Simulation summary

- MgPb2SnSe4 [C2/m]: DFT (PBEsol) cell volume (16 atoms) 415.0 Å³
- Hf2Fe [Fd-3m]: r2SCAN meta-GGA cell volume 1752 Å³, number of atoms in the cell 96
- CsMgAlP2 [C2/m]: DFT (PBEsol) cell volume (20 atoms) 540.1 Å³
- Li4NiFeO6 [C2]: r2SCAN+U cell volume 191.8 Å³, number of atoms in the cell 24, volume per atom 7.990 Å³
- Sc2FeVO6 [R3]: DFT (PBEsol) (remark: doubtful) cell volume (hexagonal axes, Z = 3) 316.9 Å³, volume per atom 10.56 Å³
- HfCu3SeS3 [R3m]: AM05 cell volume (hexagonal axes, 24 atoms) 507.4 Å³
- HgZn4S3Te2 [Imm2]: HSE06 hybrid DFT cell volume 489.3 Å³, number of formula units Z 2
- In2Al2N3As [Pmm2]: HSE03 cell volume 122.3 Å³, number of formula units Z 1, volume per atom 15.29 Å³
- TiRuRhZn [P4mm]: r2SCAN+SOC cell volume 55.57 Å³, number of atoms in the cell 4
- (NH4)4P4O12 [Cmce]: r2SCAN+rVV10 cell volume 1384 Å³, number of atoms in the cell 144
- Sb3TeSe6 [P2_1/m]: r2SCAN+rVV10 cell volume 589.2 Å³, number of atoms in the cell 20
- Dy2B4O9 [P-1]: r2SCAN meta-GGA cell volume (30 atoms) 274.2 Å³
- RbTlF2 [Amm2]: optB88-vdW (remark: doubtful: it relaxed to a cell whose proportions differ from the given one's by over 8%) cell volume (Z = 2) 180.5 Å³, volume per atom 22.56 Å³
- Mg11CdP4N4 [Cm]: r2SCAN meta-GGA cell volume 588.4 Å³, number of formula units Z 2
- ScMnC2 [P4/nmm]: r2SCAN meta-GGA (remark: doubtful) cell volume (8 atoms) 85.20 Å³
- MgY2HfO6 [R-3]: vdW-DF3-opt2 cell volume (hexagonal axes) 375.3 Å³, number of formula units Z 3, volume per atom 12.51 Å³